Computed values

- monoclinic HfO2 in P21/c, C on O's site next to Lu on Hf's site: r2SCAN binding energy for C_O^4+ + Lu_Hf^1- → (C_O-Lu_Hf)^3+ (energy cost of separating the pair) 1.08 eV, binding energy for C_O^3+ + Lu_Hf^1- → (C_O-Lu_Hf)^2+ (energy cost of separating the pair) 1.04 eV, binding energy for C_O^1+ + Lu_Hf^1- → (C_O-Lu_Hf)^0 (energy cost of separating the pair) 0.51 eV, binding energy for C_O^2- + Lu_Hf^1- → (C_O-Lu_Hf)^3- (energy cost of separating the pair) -0.85 eV
- interface between ScPt and c-BN(001): r2SCAN with HSE06 band edges (remark: this method failed its lab check) n-type Schottky barrier height 3.13 eV, p-type Schottky barrier height 2.66 eV
- trigonal FrCm(SeO4)2 in P-3: r2SCAN shifted to the HSE06 gap long-wavelength refractive index 1.64, high-frequency dielectric constant 2.68, n at 589 nm 1.65, birefringence in the long-wavelength limit 0.021, birefringence (λ = 589 nm) 0.021, Abbe's number 53
- La6BO6N3 in Cmcm, (011) surface, ending in ON (out of LaO2N) over LaO (out of LaO2N) and La, from the bulk band edges: HSE06 surface IP 4.00 eV